crystal  space group  method  calculated Eg [eV]
Fr2TcF6  P-3m1  hybrid DFT (HSE06)  4.48